Computed values

compound, symmetry, theory, result
AlIn5Sb6, #157, hybrid DFT (HSE06), cell volume (12 atoms) 407.7 Å³; volume per atom 33.97 Å³
ZrFeNiPd3, #160, DFT (r2SCAN), "cell volume (hexagonal axes, 18 atoms) 277.5 Å³"